First-principles data

Formula  Space group  Case  Method  Remark  Result
Y6Ge3S14  P3  -  r²SCAN + SOC  The undoped crystal's own electrons and holes change the coefficient by 10 μV/K or more up to 10¹⁸ per cm³ at 900 K, and the second set's often at heavier doping and lower temperature too. Those values hang on the gap, and on giving electrons and holes the same relaxation time. r2SCAN usually makes a gap too narrow. HSE06 gives these bands a gap of 1.98 eV; The holes are so heavy that they may hop rather than move in bands, which the calculation assumes  ni at 900 K 6.4e+16 cm⁻³
double perovskite TaScBa2O6  -  neutral Vac_{Ba}, barium chemical potential at its upper limit  DFT-r2SCAN  -  E_f (unrelaxed) 10.48 eV; total magnetic moment change ΔM 1.9 μB
trigonal NaTlB2F8  P-3  -  DFT-r2SCAN  -  shortest B–F distance 1.40 angstrom; shortest Na–F distance 2.27 angstrom; shortest Tl–F distance 3.01 angstrom
Se5S  P1  -  DFT-HSE06  -  calculated minimum direct energy gap 2.34 eV; calculated Eg (with SOC) 2.06 eV
orthorhombic HgSrK2Sb2  Pmc2_1  -  DFT-HSE06  -  calculated Eg 0.49 eV
α-strontium orthophosphate  -  -  r²SCAN shifted to the HSE06 gap  -  static refractive index n(0) 1.71; optical dielectric constant 2.91; index of refraction at 589 nm 1.72; birefringence in the long-wavelength limit 0.005; birefringence value (Δn) at λ = 589 nm 0.005; reciprocal dispersive power 74
monoclinic Sn2Ni2Y  C2/m  -  DFT-r2SCAN  -  occupation n_5p per Sn atom 3.0; EF-referenced center of mass of the occupied Sn 5p partial DOS -3.25 eV
Fm-3m Pt(111) on Cmcm ZrSi2(021)  -  -  r²SCAN+rVV10  -  work of separation 4.53 J m⁻²; shortest interfacial contact distance 2.24 angstrom; work function difference (Pt minus ZrSi2) 0.953 eV
hexagonal GaN(10-10)/hexagonal AlN(10-10)  -  -  r²SCAN+rVV10  -  work of separation 4.93 J m⁻²; shortest interfacial contact distance 1.87 angstrom; interface dipole 0.473 eV
orthorhombic gadolinium nickelate (GdNiO3)  Pnma  -  DFT-r2SCAN  -  calculated Eg 0.00 eV
orthorhombic Zn4LaCa  Immm  -  DFT-r2SCAN  -  formation energy from the elements -0.34 eV per atom
monoclinic ZrHf3Sc4  C2/m  -  DFT-r2SCAN  -  net spin magnetisation including spin-orbit coupling 0.99 μB per formula unit
monoclinic C2F3N  P2_1/c  at 1.5 GPa  r²SCAN+D3(BJ)+SOC  -  calculated direct band gap 7.355 eV
orthorhombic Zn6Ag5La3  Immm  -  DFT-r2SCAN  -  unscreened Drude plasma energy 3.56 eV; minimum Drude plasma frequency over polarization directions 3.07 eV; lowest plasmon energy ħω_pl 11.21 eV; plasmonic quality factor −ε1/ε2 at 633 nm 0.70; total solar absorptance of an opaque surface 32 %; visible light transmission (VLT) through a 10 nm film 29 %
cubic strontium nitride fluoride (Sr2NF)  Fd-3m  Vac_{Sr}  r²SCAN with HSE06 band edges  -  E(-1/+1) - E_VBM 1.16 eV; E_CBM - E(-1/+1) 1.28 eV; E(-2/-1) - E_VBM 1.29 eV; E_CBM - E(-2/-1) 1.16 eV
tetragonal PdTi2ZrO  I4/mcm  -  DFT-r2SCAN  -  plasma energy ħω_p 2.76 eV; RMS Fermi velocity 2.68 ×10⁵ m/s; ρ0 × λ 19.2 ×10⁻¹⁶ Ω m²; minimum plasma frequency 2.42 eV; maximum Drude plasma frequency 3.34 eV; best-axis ρλ 14.6 ×10⁻¹⁶ Ω m²
cubic cobaltic oxide (Co2O3)  Ia-3  -  DFT-PBEsol  -  calculated direct band gap 0.275 eV
Sr3Ga3Al2  Cmcm  -  DFT-r2SCAN  -  elastic stiffness C44 29.6 GPa; elastic stiffness C55 42.8 GPa; elastic stiffness C66 36.8 GPa
triclinic NbTa3Hf2C6  P-1  neutral C_{i}, 24 atoms per supercell, pure elements as reference  DFT-r2SCAN  -  formation energy 5.42 eV
double perovskite MoNiBa2O6  -  -  Boltzmann equation in r²SCAN+U  -  wave-like tunneling fraction of the lattice thermal conductivity at 300 K from the Boltzmann transport equation with r2SCAN+U 4.70 %; mean phonon Γ/ω at 300 K (r2SCAN+U BTE) 1.49 %
orthorhombic CoZnMg14O16  Pmmm  -  r²SCAN+U and HSE06  -  vibrational frequency with the highest IR intensity 389 cm^-1; infrared intensity IIR of the strongest IR-active phonon 5638 km/mol; total IR intensity 19211 km/mol; highest polar LO phonon frequency 708 cm^-1
orthorhombic BeCdS2  Pmc2_1  p-type conduction  r²SCAN + SOC  -  maximum power factor per unit relaxation time (PF/τ) for Seebeck magnitudes ≥ 100 μV/K at 600 K 17 ×10¹⁰ W/(m K² s)
tetragonal Mg2GeSiP4  I-4  -  SCAN0  -  calculated direct band gap 2.892 eV
LiCdSeI  R3m  -  DFT-PBEsol  -  elastic constant C13 19.09 GPa; elastic constant C33 40.56 GPa; elastic constant C44 6.66 GPa; VRH Poisson's ratio 0.358; longitudinal sound velocity vl (polycrystalline) 3.065 km s⁻¹; polycrystalline transverse sound velocity 1.443 km s⁻¹
PbZrO3  R-3c  electrons  HSE06 + SOC  -  maximum power factor per unit relaxation time (PF/τ) for Seebeck magnitudes ≥ 100 μV/K at 300 K 9.2 ×10¹⁰ W/(m K² s); maximum power factor per unit relaxation time (PF/τ) for Seebeck magnitudes ≥ 100 μV/K at 600 K 31 ×10¹⁰ W/(m K² s)
hexagonal Ga4LaSr  P6/mmm  -  DFT-r2SCAN  -  avg. Bader charge (Sr) 1.39 e; avg. Bader charge (La) 1.48 e; avg. Bader charge (Ga) -0.72 e
BiPtS  P213  -  DFT-r2SCAN  -  occupation n_6s per Bi atom 1.9; EF-referenced center of mass of the occupied Bi 6s partial DOS -11.28 eV; occupation n_6p per Bi atom 2.8; EF-referenced center of mass of the occupied Bi 6p partial DOS -4.07 eV; occupation n_5d per Pt atom 8.9; EF-referenced center of mass of the occupied Pt 5d partial DOS -3.65 eV
monoclinic MoZnCa2O6  P2_1/c  -  DFT-r2SCAN  -  G 67.7 GPa; modulus of elasticity in tension 177 GPa; Poisson ratio 0.31; ρ 4.84 g/cm^3; bulk modulus of elasticity 155 GPa; A^U 0.26
orthorhombic HfNTe  Pmmn  -  r²SCAN+rVV10  -  DOS at EF with SOC 0.27 per eV per atom
AgAuTe  F-43m  197Au Mössbauer spectrum  DFT-r2SCAN  -  QS(Au) 0.00 mm/s
graphite (C)  P63/mmc  dilute Cr solute  r²SCAN+rVV10  it replaces C  heat of solution with respect to the pure elemental solute 4.75 eV; E_sol at the solubility limit 4.82 eV; volume change 4.7 Å³ per solute atom; magnetic moment of the solute atom 1.8 μB
monoclinic C10H11MnO3  P2_1/m  -  r²SCAN+rVV10  -  shortest H–C distance 1.08 angstrom; shortest C–O distance 1.15 angstrom; closest C–C contact distance 1.41 angstrom; shortest Mn–C distance 1.78 angstrom